First-principles data

We ran r²SCAN+SOC on intermetallic PrCoAl4 (space group No. 51) (remark: The undoped crystal's own electrons and holes change the coefficient by 10 μV/K or more up to 10²¹ per cm³ at 300 K, up to 10²¹ at 600 K and up to 10²¹ at 900 K, and the second set's often at heavier doping and lower temperature too. Those values, of which some even have their sign reversed, hang on the overlap, and on giving electrons and holes the same relaxation time. In the DFT code and without spin-orbit coupling, HSE06 gives these bands no gap) and found that its undoped thermopower at 300 K with ∇T along c is -9 uV/K, its undoped thermopower at 600 K with ∇T along c is -7 uV/K and its undoped thermopower at 900 K with ∇T along c is 1 uV/K.
When Ag$_{3}$N$_{5}$O$_{6}$(100) surface (space group Cmc2$_{1}$, orthorhombic) (terminated by O over Ag, from the bulk band edges) is calculated with HSE06 hybrid DFT, the surface electron affinity is 3.46 eV.
When Ga$_{2}$Ni$_{4}$FeMn (space group P4/mmm, tetragonal) is calculated with HSEsol, the magnetization M is 1.13 Bohr magnetons per atom.
We ran r2SCAN meta-GGA on MoCa$_{2}$N$_{3}$ (space group P-1, triclinic) and found that its shear elastic modulus is 42.4 GPa, its Young's modulus is 111 GPa, its Poisson ratio (ν) is 0.31, its ρ is 4.01 g/cc, its incompressibility K is 96.1 GPa and its universal anisotropy index A^U is 0.91.
We ran r2SCAN meta-GGA on Ti$_{2}$Na$_{2}$As$_{2}$O (space group I4/mmm, tetragonal) and found that its ρ is 4.06 g/cc, its energy above the lowest-energy combination of other phases is -37 meV/atom and its crystal binding energy relative to isolated atoms is 4.31 eV/atom.
When AlIrFeZr (space group F-43m, cubic) is calculated with r2SCAN meta-GGA, the Fröhlich polaron constant α of conduction electrons is 0.132, the E$_{b}$ (electron polaron) is 4.7 meV, the Fröhlich α (holes) is 0.118, the stabilisation energy of the hole polaron is 4.2 meV, the m$_{pol}$ (holes) is 0.39 m₀ and the ⟨ħω_LO⟩ is 36 meV.
We ran GGA-PBEsol on Ag$_{3}$CuSc$_{4}$ (space group Im-3m, cubic) and found that its ΔH$_{f}$ is -0.27 eV/atom.
We ran HSE06 hybrid DFT on monoclinic Co$_{2}$Na$_{2}$TeO$_{6}$ and found that its calculated smallest direct gap is 3.00 eV and its calculated fundamental gap including spin–orbit effects is 3.00 eV.
When amorphous Ge$_{40}$Te$_{36}$Se$_{24}$ is calculated with r²SCAN+rVV10 (remark: a learned potential made the glass), the electronic dielectric constant ε$_{el}$ is 14.9 and the ε$_{static}$ is 28.3.
We ran r2SCAN meta-GGA on Co$_{3}$Fe (space group P4/mmm, tetragonal) and found that its L* is 83, its a* (CIELAB colour) is 0.00, its CIE 1976 b* coordinate is 4 and its CIELAB chroma is 4.
When BiZn$_{2}$CaSb (space group P3m1, trigonal) is calculated with r²SCAN+rVV10, the ΔH$_{f}$ is -0.45 eV/atom.
We ran r²SCAN with HSE06 band edges on a nitrogen interstitial in 4H-silicon carbide and found that its no. of unpaired electrons for defect charge +2 is 1, its no. of unpaired electrons for defect charge 0 is 1 and its no. of unpaired electrons for defect charge -1 is 0.00.
We ran r2SCAN meta-GGA on SnInCu$_{2}$Sr (space group P4/nmm, tetragonal) and found that its mean atomic volume is 22.2 Å^3/atom.
When Sc2In3 (space group P4/m) is calculated with r2SCAN meta-GGA, the PDOS(E$_{F}$) of scandium 3d orbitals per eV per atom of Sc is 1.12, the PDOS(E$_{F}$) of indium 5s orbitals per eV per atom of In is 0.051 and the PDOS(E$_{F}$) of indium 5p orbitals per eV per atom of In is 0.25.
We ran HSE06 hybrid DFT on a lanthanum atom occupying a calcium lattice site in MgCa$_{2}$As$_{2}$ (space group Cmc2$_{1}$, orthorhombic) (site at 0 0.2 0.34, multiplicity 4, Wyckoff letter a) and found that its (+1/0) level relative to the valence band maximum is 1.87 eV and its (+1/0) level's depth below the conduction band minimum is 0.02 eV.
We ran r²SCAN+rVV10 on Fd-3m Lu2Ti2O7(110) on Fm-3m Tl2PtCl6(110) and found that its ideal work of separation is 0.59 J/m^2, its shortest film–substrate distance is 2.80 Å and its interface dipole potential step ΔV is -0.72 eV.
We ran r2SCAN meta-GGA on Zr$_{3}$HfBN$_{3}$ (space group Pm-3m, cubic) and found that its V$_{zz}$ at the N nucleus is 1.24 ×10²¹ V/m², its N quadrupolar asymmetry parameter η$_{Q}$ is 0.00, its magnitude of the N quadrupole coupling constant is 0.615 MHz and its highest N NQR frequency is 0.461 MHz.
When amorphous Ge$_{15}$As$_{34}$Se$_{51}$ is calculated with r²SCAN+rVV10 (remark: a learned potential made the glass; this method failed its lab check; its conductivities tend to be low), the AF thermal conductivity at 600 K is 0.152 W m-1 K-1.
We ran r2SCAN meta-GGA on Bi$_{3}$SbO$_{7}$ (space group C222$_{1}$, orthorhombic) and found that its effective mass of holes in the a direction is 1.2 m₀, its hole effective mass along b is 2.3 m₀ and its m$_{h}$* along c is 7.4 m₀.
When Sc migration by the vacancy mechanism in AlN (space group P63mc) (wurtzite, on Al's site, paired with a vacancy of Al, charge -3) is calculated with HSE06 hybrid DFT, the migration energy in the (0 0 1) plane is 2.50 eV and the highest saddle-point energy for solute jumps is 1.36 eV.
We ran r2SCAN meta-GGA on a rhodium atom occupying a silicon lattice site in HfCo$_{2}$Si$_{2}$ (space group I4/mmm, tetragonal) (1-in-10 replacement) and found that its a is 3.716 Å, its c-axis length is 9.624 Å, its average distance from the dopant site to its 5 nearest neighbors is 2.382 Å and its ΔV/V (per-atom volumes) is 1.674 %.
We ran r2SCAN meta-GGA on Al$_{3}$Hf$_{5}$N (space group P6$_{3}$/mcm, hexagonal) and found that its % change in a per 1% change in cell volume is 0.33 and its % change in c per 1% change in cell volume is 0.35.
When MoP$_{2}$ (molybdenum diphosphide) (space group C2/m, monoclinic) is calculated with r2SCAN meta-GGA, the mean atomic volume is 14.6 Å^3/atom.
We ran vdW-DF-C09 on AlTe (aluminum monotelluride) (space group Fm-3m, cubic) ([001] axis strained uniaxially by +0.75%) and found that its mean atomic volume is 25.3 Å^3/atom.